Simulation summary

Formula  Symmetry  System  Theory  Result
Sn₂Co₃Se₂  R3̄m, No. 166  -  DFT (r2SCAN)  magnetization 0.10 T; spin polarisation P(EF) 99 %
CdSr₂P₂  Cmc2₁, No. 36  -  r2SCAN+rVV10  mh* along a 0.25 m_e; hole effective mass along the b axis 0.88 m_e; m*h,∥c 1.5 m_e
Be₄Cd₃S₆Se  R3m, No. 160  -  DFT (r2SCAN)  mass per unit volume 3.983 g cm⁻³; average distance from each atom to its closest neighbor 2.212 Å; length of lattice vector a 3.743 Å; lattice parameter c 66.46 Å; average Be-site bond length (4 nearest neighbors) 2.220 Å
C₂H₅N₂Cl  Cmc2₁, No. 36  -  r2SCAN+rVV10  principal EFG component Vzz at the Cl site -2.60 ×10²¹ V/m²; η of the EFG at Cl 0.08; Cl NQCC (absolute value) 5.13 MHz; Cl NQR frequency ν_NQR (highest line) 2.57 MHz
Ga₂TlCsCl₈  R3̄, No. 148  -  r2SCAN+SOC  energy separation of the spin-split valence bands 0.00 meV; spin-splitting parameter α of the valence band 0.00 eV Å; conduction-band spin splitting 0.00 meV; conduction-band spin-splitting coefficient α 0.00 eV Å
AlNb₄SiC₂  P6̄m2, No. 187  -  vdW-DF3-opt1  electronic density of states near the Fermi level (within about 0.2 eV) 0.348 states/eV per atom
ScMg4Pt5  P4/mmm  -  DFT (r2SCAN)  calculated energy band gap 0.00 eV
AgBC₄N₄ (silver tetracyanoborate)  P4̄3m, No. 215  B-site Au, 1 in 4  DFT (r2SCAN)  substitution energy 3.27 eV